Crystal, Space group, Method, Remark, Result
tetragonal AgCd2GaSe4, #121, LDA, -, unit-cell volume (16 atoms) 409.8 Å³; volume per atom 25.61 Å³
cubic AlCuLiSc, #216, rev-vdW-DF2, -, unit-cell volume (Z = 4) 242.5 Å³; volume per atom 15.16 Å³
cubic MgNi2Sb, #225, MACE-MPA-0 (machine-learned potential), -, unit-cell volume 238.1 Å³; number of formula units Z 4
cubic Ba6GeO2Sn, #225, AM05, -, unit-cell volume 1256 Å³; number of formula units Z 4
orthorhombic BeHgS3Zn, #44, PET-OMAD-S (machine-learned potential), -, unit-cell volume (Z = 2) 229.6 Å³
NiSnTe3, P-1, r2SCAN+rVV10, -, unit-cell volume (60 atoms) 1652 Å³; volume per atom 27.53 Å³
orthorhombic OScSr, #63, r2SCAN, -, unit-cell volume (Z = 4) 300.8 Å³
rhombohedral Al3As4B2Sb, #160, PBEsol, -, "unit-cell volume (hexagonal axes, Z = 3) 600.5 Å³; volume per atom 20.02 Å³"
tetragonal CuFe4Sc5, #123, HSE06, doubtful: the cell isn't fully relaxed, unit-cell volume 182.0 Å³; number of atoms in the cell 10
monoclinic As8Ca4Fe8KLi2P4, #12, r2SCAN, -, unit-cell volume 1010 Å³; number of formula units Z 2; volume per atom 18.70 Å³
orthorhombic Mg2O4Pt, #65, r2SCAN, -, unit-cell volume 154.7 Å³; number of formula units Z 2; volume per atom 11.05 Å³
δ-Al3Pd2, -, CHGNet 0.3.0 (machine-learned potential), -, unit-cell volume 81.47 Å³; number of atoms in the cell 5
antifluorite Na2S, Fm-3m, r2SCAN, -, unit-cell volume (12 atoms) 276.9 Å³
orthorhombic Al4Co2CuNi, #25, PBEsol, -, unit-cell volume 93.97 Å³; number of formula units Z 1
La4RhAg3, Pmm2, PBEsol, -, unit-cell volume 209.9 Å³; number of atoms in the cell 8; volume per atom 26.23 Å³
c-HfO2, -, PET-OMAD-S (machine-learned potential), -, unit-cell volume 127.0 Å³; number of formula units Z 4
C15 NaPt2, #227, PBE, -, unit-cell volume (24 atoms) 435.0 Å³; volume per atom 18.12 Å³
CrCoNi2, P4/mmm, MS-PBEl, -, unit-cell volume (4 atoms) 43.43 Å³
monoclinic Cl2F2Na2Zn, #12, r2SCAN, -, unit-cell volume (14 atoms) 239.3 Å³
orthorhombic GeO8SiZr2, #65, rigid-ion Morse (force field), -, unit-cell volume (24 atoms) 258.8 Å³
Sc2SeI4, I4/mmm, r2SCAN, -, unit-cell volume 426.2 Å³; number of formula units Z 2; volume per atom 30.44 Å³
tetragonal AgBaIn6, #123, PET-OMAD-S (machine-learned potential), -, unit-cell volume 216.0 Å³; number of formula units Z 1; volume per atom 27.00 Å³
Co2PdNiGe4, Pm, PBEsol, -, unit-cell volume 108.6 Å³; number of formula units Z 1; volume per atom 13.57 Å³
MnCoNi2Al4, P4/mmm, r2SCAN, -, unit-cell volume (Z = 1) 93.36 Å³; volume per atom 11.67 Å³